DFT results

Calculations on HfPd5Sn in P4/mmm, tetragonal with DFT-r2SCAN yield an average Bader charge of Hf of 1.86 e, an average Bader charge of Pd of -0.51 e and an average Bader charge of Sn of 0.66 e.

Calculations on NiPd4In5 in P4/mmm, tetragonal with DFT-r2SCAN yield an average Bader charge of Ni of -0.34 e, an average Bader charge of Pd of -0.62 e and an average Bader charge of In of 0.56 e.